crystal, symmetry, system, theory, remark, result
Y4ZnC2S, P-6m2, -, r2SCAN meta-GGA, -, formation energy -0.9 eV per atom
Ba3Mn2MoO9, "P-3m1, #164", -, HSE06 hybrid DFT, -, calculated gap of one spin 3.33 eV
A15 V3Ga, -, -, GAM, -, lowest optical phonon at the zone centre (negative if imaginary) 124.8 cm⁻¹
LiCd2GaSe4, "I-4, #82", -, r2SCAN+rVV10 shifted to the HSE06 gap, -, refractive index at long wavelengths 2.41; electronic permittivity 5.79; refractive index at 589 nm 2.61; birefringence at long wavelengths 0.016; birefringence at 589 nm 0.024; onset of direct absorption at 1 per μm 2.32 eV
C28H26N4O10S2, "P-1, #2", -, r2SCAN+rVV10, -, energy above hull 201 meV/atom; cohesive energy 5.04 eV/atom; density 1.63 g/cm³
HfRuPtCu, "Pmmm, #47", -, r2SCAN meta-GGA, -, plasma frequency 4.20 eV; rms Fermi velocity 3.68 ×10⁵ m/s; resistivity times mean free path 11.6 ×10⁻¹⁶ Ω m²; lowest plasma frequency 3.48 eV; highest plasma frequency 4.82 eV; resistivity times mean free path along best axis 9.06 ×10⁻¹⁶ Ω m²
HfNbMo2N4, "P3m1, #156", -, AM05, -, density of states within about 0.4 eV of the Fermi level 0.481 states/eV per atom
Ca2ScMn6Si6, "I4/mmm, #139", -, r2SCAN meta-GGA, -, states at the Fermi level per eV per atom of its element (Ca 3d) 0.16; states at the Fermi level per eV per atom of its element (Sc 3d) 0.54; states at the Fermi level per eV per atom of its element (Mn 3d) 0.84; states at the Fermi level per eV per atom of its element (Si 3p) 0.21
TiNbO4, "Cmmm, #65", -, r2SCAN+U, -, wavelength (dip in reflectance) 560 nm; reflectance (dip in reflectance) 9 %
Tl3AsSe3(02-21) surface, "R3m, #160", -, r2SCAN+rVV10, -, surface energy 0.3 J/m²
Li2LaYCu4P4, "P-3m1, #164", 1/1 superlattice, r2SCAN meta-GGA, -, density of states within about 0.4 eV of the Fermi level 0.074 states/eV per atom
CaGa6, "P4/mmm, #123", -, r2SCAN meta-GGA, -, plasma frequency 5.36 eV; rms Fermi velocity 9.23 ×10⁵ m/s; resistivity times mean free path 16.5 ×10⁻¹⁶ Ω m²; lowest plasma frequency 3.04 eV; highest plasma frequency 6.21 eV; resistivity times mean free path along best axis 12.6 ×10⁻¹⁶ Ω m²
V2Cu3Zn, P4/mmm, -, PBEsol+SOC, doubtful: it includes the strain energy of another functional's geometry, formation energy 0.1 eV per atom
MgRuSn4, "I4/mcm, #140", -, HSE06+SOC, -, "undoped conductivity over relaxation time (a, 300 K) 61 ×10¹⁸ per Ω m s; undoped conductivity over relaxation time (a, 600 K) 62 ×10¹⁸ per Ω m s; undoped conductivity over relaxation time (a, 900 K) 64 ×10¹⁸ per Ω m s; undoped conductivity over relaxation time (c, 300 K) 290 ×10¹⁸ per Ω m s; undoped conductivity over relaxation time (c, 600 K) 330 ×10¹⁸ per Ω m s; undoped conductivity over relaxation time (c, 900 K) 360 ×10¹⁸ per Ω m s"
LiNbO2, "R3m, #160", -, r2SCAN meta-GGA, -, electronic permittivity by r2SCAN 8.17
Ag2AuSn2, "P-1, #2", -, r2SCAN meta-GGA, -, elastic constant (C44) 21.0 GPa; elastic constant (C55) 10.1 GPa; elastic constant (C66) 12.2 GPa; elastic constant (C14) 4.5 GPa; elastic constant (C15) 0.0 GPa; elastic constant (C16) 0.0 GPa
Ba2CaTc2N6, "C2/m, #12", -, r2SCAN shifted to the HSE06 gap, -, refractive index at long wavelengths 2.40; electronic permittivity 5.78; refractive index at 589 nm 2.56; birefringence at long wavelengths 0.373; birefringence at 589 nm 0.430; Abbe number 11
SrSi6N8, "Imm2, #44", -, r2SCAN meta-GGA, -, mean phonon frequency (Sr) 88 cm-1; mean phonon frequency (Si) 526 cm-1; mean phonon frequency (N) 646 cm-1
YMnNi4, Cmmm, -, r2SCAN meta-GGA, -, mean Bader charge (Y) 1.71 e; mean Bader charge (Mn) 0.35 e; mean Bader charge (Ni) -0.52 e
Ti2VSi2Ge, "Cmmm, #65", -, TM, -, density of states within about 0.4 eV of the Fermi level 0.651 states/eV per atom
MoAl4(001) surface, "Cm, #8", terminated by 2 Al over Al, r2SCAN meta-GGA, -, work function 4.2 eV
CaIn2SnO6, "R3, #146", -, r2SCAN meta-GGA, -, "electrons per atom (filled shells, Sn 5p) 0.9; band centre from the valence band top (filled shells, Sn 5p) -3.09 eV; electrons per atom (filled shells, O 2p) 5.0; band centre from the valence band top (filled shells, O 2p) -1.64 eV"
TiNi4Rh, "F-43m, #216", -, r2SCAN meta-GGA, -, wavelength (dip in reflectance) 470 nm; reflectance (dip in reflectance) 62 %
SrPdGeO5, "C2/c, #15", -, r2SCAN meta-GGA, -, volume 13 Å³ per atom
SrMg2Cu, "R3m, #160", -, DFT (PBEsol), -, density of states within about 0.2 eV of the Fermi level 0.649 states/eV per atom; mean Fermi velocity 5.601 10⁵ m/s; shear modulus (Hill average) 12.96 GPa; Young's modulus (Hill average) 33.94 GPa; elastic constant C11 55.79 GPa; elastic constant C12 32.61 GPa
CaCdVO3Te, "P4/nmm, #129", -, r2SCAN meta-GGA, the magnetic order is undecided, net magnetic moment 0.0 μB per atom
MoCrRuPt, "Pmmm, #47", recoil-free γ-ray resonance absorption by ruthenium-99, r2SCAN meta-GGA, -, isomer shift against Ru metal (Ru) -0.05 mm/s; quadrupole coupling (Ru) -0.23 mm/s; field gradient Vzz (Ru) -2.94 ×10²¹ V/m²; field gradient's asymmetry (Ru) 0.89
K3PmEr2Te6, C2/m, -, r2SCAN+rVV10 shifted to the HSE06 gap, -, refractive index at 589 nm (perpendicular to the ab plane) 2.57; refractive index at 589 nm (along b) 2.89; refractive index at 589 nm (along a) 2.89
CuAu-I GaAlAs2, -, temperature: 600 K, r2SCAN meta-GGA, -, frequency below which heat is carried (50%) 60 cm-1; frequency below which heat is carried (90%) 121 cm-1
β-Al2TiO5, -, -, r2SCAN meta-GGA, -, "rms displacement along one axis (O, 0 K) 5.2 pm; rms displacement along one axis (O, 300 K) 6.9 pm; rms displacement along one axis (Al, 0 K) 4.3 pm; rms displacement along one axis (Al, 300 K) 6.0 pm; rms displacement along one axis (Ti, 0 K) 3.6 pm; rms displacement along one axis (Ti, 300 K) 5.5 pm"
CuMnCrO4, Imma, -, r2SCAN+U, -, site moments (Cu) -0.34 μB; site moments (Mn) 3.17 μB; site moments (Cr) 2.44 μB
Ra4SiI4, C2/m, -, r2SCAN+rVV10, -, "electrons per atom (filled shells, Si 3p) 4.4; band centre from the valence band top (filled shells, Si 3p) -0.42 eV; electrons per atom (filled shells, I 5p) 5.7; band centre from the valence band top (filled shells, I 5p) -4.22 eV"